ScYAlN3 (Imm2, orthorhombic) | LDA | volume of the unit cell: 133.9 Å³ | number of atoms in the cell: 12
CaHF (F-43m, cubic) | SevenNet-l3i5 (machine-learned potential) | unit cell volume (12 atoms): 163.7 Å³
ZrNbFe2Ir2Ga2 (P-4m2, tetragonal) | r²SCAN | unit cell volume (Z = 1): 116.5 Å³
InSe (Cmcm) | r2SCAN+D3(BJ) | conventional cell volume (Z = 8): 474.9 Å³ | volume per atom: 29.68 Å³
Al3N2As (P3m1) | PBE | volume of the unit cell (Z = 1): 83.70 Å³ | volume per atom: 13.95 Å³
Mo3Fe3N (Fd-3m, cubic) | PBE (remark: not the ground state) | unit cell volume: 1333 Å³ | number of atoms in the cell: 112
SbBP2 (P3m1) | optB88-vdW | volume of the unit cell (Z = 2): 153.3 Å³ | volume per atom: 19.16 Å³
Ag2HgS2 (C2/m, monoclinic) | r2SCAN+D4 | unit cell volume: 230.8 Å³ | number of formula units Z: 2
KLiTa2Se6 (R3) | MACE-MPA-0 (machine-learned potential) | conventional cell volume (hexagonal axes): 762.6 Å³ | number of formula units Z: 3
GaSiO3 (P-31m, trigonal) | PBEsol | cell volume: 114.8 Å³ | number of atoms in the cell: 10 | volume per atom: 11.48 Å³
AlBN2 (R3m, rhombohedral) | SCAN | cell volume (hexagonal axes, 12 atoms): 98.04 Å³ | volume per atom: 8.170 Å³
Ni | r²SCAN | cell volume V (4 atoms): 42.09 Å³
Zn3CdSe4 (P-43m, cubic) | PBEsol | cell volume: 190.2 Å³ | number of formula units Z: 1 | volume per atom: 23.77 Å³
GeSi5 (Cm, monoclinic) | PET-OMAD-S (machine-learned potential) | cell volume V: 526.4 Å³ | number of atoms in the cell: 24 | volume per atom: 21.93 Å³
TlSb15Br48 (Cm, monoclinic) | HSE06+D3 | unit cell volume (128 atoms): 4143 Å³
C2H9N4O4Sb (Cc, monoclinic) | r2SCAN+rVV10 | unit cell volume (Z = 4): 747.1 Å³
Fe14IrZn (Cmmm, orthorhombic) | r²SCAN | unit cell volume (32 atoms): 386.6 Å³
Ti2Ta3V3O16 (P1, triclinic) | r²SCAN | cell volume: 262.1 Å³ | number of atoms in the cell: 24
CoNiGeSi (Pmc21) | PBEsol | unit cell volume: 98.09 Å³ | number of atoms in the cell: 8
W2MoGe2Si4 (Cm) | MACE-MPA-0 (machine-learned potential) | unit-cell volume: 253.1 Å³ | number of formula units Z: 2 | volume per atom: 14.06 Å³
PmSmTb2N4 (P2/m, monoclinic) | r²SCAN | unit cell volume (Z = 1): 125.2 Å³
CrB-type YSi | r²SCAN | cell volume (Z = 4): 173.8 Å³ | volume per atom: 21.73 Å³
MgCdSnGeO6 (R3, rhombohedral) | PBE+D3(BJ) | volume of the conventional unit cell (hexagonal axes): 336.2 Å³ | number of formula units Z: 3
Ag5Ga6O12 (Pmmn, orthorhombic) | r²SCAN | volume of the conventional unit cell (46 atoms): 563.5 Å³